Task: estimate the r²SCAN+rVV10 result for C₂₀H₂₆N₄ [P1̄].
Answer: unit-cell volume 417.5 Å³ and number of formula units Z 1

Q: What does BLYP give for pyrite-type OsSe₂?
A: The unit cell volume is 238.0 Å³ and the number of formula units Z is 4.

Task: estimate the PBE+D3(BJ) result for ordered W₀.₅Mo₀.₅Se₂ [Pmmn].
Answer: conventional cell volume 237.0 Å³, number of atoms in the cell 12 and volume per atom 19.75 Å³

Task: estimate the r2SCAN result for TaNbP₂ [Imm2].
Answer: volume of the unit cell 127.4 Å³ and number of formula units Z 2

Q: What does r²SCAN+rVV10 give for Ba2ZnO3 [Immm]?
A: The volume of the conventional unit cell (Z = 2) is 207.8 Å³.

Task: estimate the HSE06 result for W₂Ru [P3̄m1].
Answer: unit cell volume (Z = 2) 90.65 Å³

Q: What does r²SCAN+rVV10 give for Y₃SnTe₂ [C2/c]?
A: The unit-cell volume (24 atoms) is 706.6 Å³.

Task: estimate the r2SCAN result for SbP₅ [P2₁/m].
Answer: volume of the unit cell (12 atoms) 258.3 Å³